Calculated properties

PBEsol+D3 gives O [#67] a reciprocal of the direction-averaged inverse hole effective mass of 2.289 mₑ.

DFT-r2SCAN gives the zinc titanium bromide ZnTiBr6 [#148] a reciprocal of the direction-averaged inverse hole effective mass of 0.694 mₑ.

DFT-PBEsol gives Sr2AuO2Br [R-3m] (remark: doubtful) a reciprocal of the direction-averaged inverse hole effective mass of 5.763 mₑ.

DFT-PBEsol gives LiYBaSSe2 [#63] a reciprocal of the direction-averaged inverse hole effective mass of 0.535 mₑ.

TASK predicts that Ba2Mg2As2O [P63/mmc] has a reciprocal of the direction-averaged inverse hole effective mass of 0.457 mₑ.

DFT-r2SCAN predicts that Be2KBO3H2 [#155] has a reciprocal of the direction-averaged inverse hole effective mass of 1.952 mₑ.

rev-vdW-DF2 predicts that SnZnSSe [#186] has a reciprocal of the direction-averaged inverse hole effective mass of 0.566 mₑ.

vdW-DF-C09 gives CsRbC2O2 [Cmcm] (remark: doubtful) a reciprocal of the direction-averaged inverse hole effective mass of 3.539 mₑ.

mBJ gives the calcium bismuth oxide CaBi2O6 [#162] (-1% isotropic strain within the (10-10) plane) a reciprocal of the direction-averaged inverse hole effective mass of 4.902 mₑ.

DFT-r2SCAN gives Ag4SiGeS6 [P1] (remark: doubtful) a reciprocal of the direction-averaged inverse hole effective mass of 1.464 mₑ.

SCAN+rVV10 gives the cesium scandium chloride Cs2ScCl5 [#123] (remark: doubtful) a reciprocal of the direction-averaged inverse hole effective mass of 1.632 mₑ.

DFT-r2SCAN gives Sn2PbS2Se [#36] a reciprocal of the direction-averaged inverse hole effective mass of 0.366 mₑ.

DFT-PBEsol gives LiMgGaO3 [Imm2] (remark: doubtful) a reciprocal of the direction-averaged inverse hole effective mass of 1.556 mₑ.

DFT-r2SCAN gives Al5PAsSb3 [#44] a reciprocal of the direction-averaged inverse hole effective mass of 0.249 mₑ.

r2SCAN+D3(BJ) predicts that SbOCl2Br [#12] (remark: doubtful) has a reciprocal of the direction-averaged inverse hole effective mass of 2.058 mₑ.

GAM gives Rb2K2Cs4SeS3 [#42] (remark: doubtful) a reciprocal of the direction-averaged inverse hole effective mass of 2.647 mₑ.

vdW-DF3-opt2 predicts that Sn2BO3Br [P321] has a reciprocal of the direction-averaged inverse hole effective mass of 1.077 mₑ.

r2SCAN+D3(BJ) gives Rb2I3BrF2 [#107] a reciprocal of the direction-averaged inverse hole effective mass of 1.232 mₑ.

DFT (LDA) gives Mg4ZnO5 [I4/m] (remark: doubtful) a reciprocal of the direction-averaged inverse hole effective mass of 2.366 mₑ.

mTASK gives the potassium sodium copper selenide KNaCu2Se2 [#164] a reciprocal of the direction-averaged inverse hole effective mass of 0.323 mₑ.

mTASK gives Li2AuPSe4 [#121] a reciprocal of the direction-averaged inverse hole effective mass of 1.103 mₑ.

DFT-r2SCAN predicts that the sodium tantalum vanadium sulfide Na2TaVS4 [#189] has a reciprocal of the direction-averaged inverse hole effective mass of 1.382 mₑ and a total-energy difference E − E(ordered P-6m2) of -2.885 meV/atom.

PBEsol+D3(BJ) predicts that Na3AsSe4 [#217] has a reciprocal of the direction-averaged inverse hole effective mass of 0.856 mₑ.

DFT-r2SCAN gives the cesium scandium zinc fluoride CsScZnF6 [#149] (remark: doubtful) a reciprocal of the direction-averaged inverse hole effective mass of 6.836 mₑ.